Simulation summary

According to r2SCAN with spin–orbit coupling, KSb2 [C2/m] (remark: The undoped crystal's own electrons and holes change the coefficient by 10 μV/K or more up to 10¹⁹ per cm³ at 600 K and up to 10²⁰ at 900 K, and the second set's often at heavier doping and lower temperature too. Those values, of which some even have their sign reversed, hang on the gap, and on giving electrons and holes the same relaxation time. r2SCAN usually makes a gap too narrow. HSE06 gives these bands a gap of 0.64 eV) has a undoped conductivity over relaxation time (best conducting, 300 K) of 0.0014 ×10¹⁸ per Ω m s, a undoped conductivity over relaxation time (best conducting, 600 K) of 0.29 ×10¹⁸ per Ω m s, a undoped conductivity over relaxation time (best conducting, 900 K) of 2.1 ×10¹⁸ per Ω m s, a undoped conductivity over relaxation time (second, 300 K) of 0.00042 ×10¹⁸ per Ω m s, a undoped conductivity over relaxation time (second, 600 K) of 0.079 ×10¹⁸ per Ω m s and a undoped conductivity over relaxation time (second, 900 K) of 0.51 ×10¹⁸ per Ω m s. According to r2SCAN+rVV10, a (011)-oriented surface of SrGa2S4 [Cccm] has a surface energy of 0.41 J/m². According to r²SCAN, CaCuAl3 [Pnma] has a resistivity times mean free path along worst axis of 63.1 ×10⁻¹⁶ Ω m². According to r2SCAN+rVV10 with HSE06 band edges, Pm-3m FeNi3(111) on R-3m SnSb2Te4(0001) (remark: this method failed a lab check: a barrier's change between two metals on one substrate) has an electron barrier of -0.24 eV and a hole barrier of 0.46 eV. At the r²SCAN level, BaNi3Se4 [Pc] shows a volume of 21.3 Å³ per atom. According to r2SCAN+rVV10, La6NiOs2Br3 [C2/m] has a plasma frequency of 2.44 eV, a rms Fermi velocity of 4.11 ×10⁵ m/s, a resistivity times mean free path of 36.4 ×10⁻¹⁶ Ω m², a lowest plasma frequency of 0.77 eV, a highest plasma frequency of 2.95 eV and a resistivity times mean free path along best axis of 25.2 ×10⁻¹⁶ Ω m². At the revPBE level, gamma-TiAl [P4/mmm] shows a volume of 16.5 Å³ per atom. At the r²SCAN level, Ce2MgGe2 [P4/mbm] (remark: One compound that might be among its lowest competing phases, Ce4MgGe4 (structure by analogy, space group Pnma, with 36 atoms in its primitive cell), went uncalculated, so the energy above the hull may be too low) shows an energy above hull of 0.0 meV/atom. At the r²SCAN level, an a-Ga2Zr2O7/GaN stack (remark: a learned potential made the glass) shows an insulator density of 4.960 g/cm³ and an insulator's optical permittivity of 3.834. At the r²SCAN level, Mg2ZrPd [Cmcm] shows a field gradient Vzz (Mg) of -1.02 ×10²¹ V/m², a field gradient's asymmetry (Mg) of 0.19, a quadrupole coupling size (Mg) of 4.89 MHz, a highest NQR line (Mg) of 1.46 MHz, a field gradient Vzz (Zr) of 7.57 ×10²¹ V/m² and a field gradient's asymmetry (Zr) of 0.73. According to r²SCAN, Mg2HfAl5 [I4/mmm] has a mean Bader basin volume (Mg) of 6.7 Å³, a mean Bader basin volume (Hf) of 17.2 Å³ and a mean Bader basin volume (Al) of 22.2 Å³. According to r²SCAN, Np2NiIr3 [R-3m] has a shear modulus of 79 GPa and a Young's modulus of 209 GPa. According to DFT-LDA, Ti3Mo3C4N2 [P4mm] (lattice parameters set to Ti3Ta3C4N2 values) has a density of states within about 0.4 eV of the Fermi level of 0.512 states/eV per atom. According to r2SCAN+rVV10 with HSE06 band edges, the P self-interstitial (P_i) in SrCa2P2 [P-3m1] (at the allowed chemical potentials that minimize its formation energy) (remark: further charges may be stable) has a formation energy with Fermi level at valence band top (charge +3) of 0.78 eV, a formation energy with Fermi level at valence band top (charge +2) of 0.82 eV, a formation energy with Fermi level at valence band top (charge +1) of 1.15 eV, a formation energy with Fermi level at valence band top (charge 0) of 2.30 eV, a formation energy with Fermi level at valence band top (charge -1) of 3.45 eV and a formation energy with Fermi level at valence band top (charge -2) of 5.35 eV. According to r²SCAN, NaLuP2S6 [P-1] (T/K = 300) has a lattice thermal conductivity (a) of 0.68 W/(m K), a lattice thermal conductivity (b) of 0.72 W/(m K) and a lattice thermal conductivity (c) of 0.61 W/(m K). According to GGA-PBEsol, BaHfAs2O8 [C2/m] has a bulk modulus of 51 GPa. At the r2SCAN+rVV10 shifted to the HSE06 gap level, CsYZnBr6 [P312] shows a refractive index at long wavelengths of 1.76, an electronic permittivity of 3.11, a refractive index at 589 nm of 1.80, a birefringence at long wavelengths of 0.020, a birefringence at 589 nm of 0.025 and a Abbe number of 28. According to r²SCAN, K4O(NO2)2 [Ccce] has a mean electron mass of 23.00 electron masses. According to r2SCAN+D3(BJ), a sheet of GaSnTe [R-3m] (1 layer) has an energy of formation of -0.16 eV per atom. According to HSE, Lu8Ge3VO20 [P1] has a calculated band gap of 2.95 eV. According to GGA-PBEsol, ZrTe [Fm-3m] has an energy of formation of -0.56 eV per atom. According to PBEsol with spin–orbit coupling, NbW6Mo [P4/mmm] has an electron phonon coupling lambda of 0.23, a three lowest branches share of lambda of 14 %, a superconducting temperature of 0.00 K, a superconducting temperature anisotropic of 0.00 K, a Sommerfeld coefficient with phonon enhancement of 9.3 mJ/(K² mol of formula units) and a states of both spins at Fermi level of 0.40 per eV per atom. According to HSE, a Pt substitutional on Au (Pt_Au) (next to 3 Au) in La2Au3Cu [Pmm2] (1 of 12 replaced) has a density of states within about 0.4 eV of the Fermi level of 0.566 states/eV per atom. At the HSE level, Fe migration by the interstitial mechanism in MgO [Fm-3m] (rock-salt, charge +2, unpaired electrons: 4) shows a migration barrier (in all three dimensions) of 0.24 eV. According to MACE-MPA-0 (machine-learned potential), TiTaPtAl3 [Amm2] has an energy of formation of -0.52 eV per atom. At the r²SCAN level, InGaSiF6 [P3m1] shows a vibrational free energy (50 K) of 51 meV/atom, a vibrational free energy (100 K) of 46 meV/atom, a vibrational free energy (200 K) of 25 meV/atom, a vibrational free energy (600 K) of -131 meV/atom and a vibrational free energy (1000 K) of -356 meV/atom. At the r2SCAN+rVV10 level, a hexagonal NiAs(10-10)/pyroxene-type BiGaO3(100) stack, lattice match 2 (remark: this method failed a lab check: work of separation) shows a work of separation of 0.551 J/m². According to PET-OMat-S (machine-learned potential), VIr2NbO8 [Cmm2] (remark: without LO-TO splitting) has a top optical phonon of 771 cm⁻¹. At the r2SCAN with spin–orbit coupling level, positive charge carriers (holes) in SnNS [P21/c] shows a Seebeck coefficient at 600 K (doping 1e+18 per cm³) of 620 μV/K, a Seebeck coefficient at 600 K (doping 1e+19 per cm³) of 423 μV/K, a Seebeck coefficient at 600 K (doping 1e+20 per cm³) of 230 μV/K and a Seebeck coefficient at 600 K (doping 1e+21 per cm³) of 80 μV/K. According to r2SCAN with HSE06 band edges, F on O's site in CaIn2O4 [Fd-3m] has a transition level above valence band (+1/0) of 3.51 eV and a transition level below conduction band (+1/0) of 0.05 eV. At the r²SCAN level, Au4In3Ga4 [Immm] shows a states at Fermi level with spin-orbit coupling of 0.33 per eV per atom. According to r2SCAN+U, NaTlUCl6 [P-31c] has an electrons per atom (filled shells, Cl 3p) of 5.4 and a band centre from the valence band top (filled shells, Cl 3p) of -2.42 eV.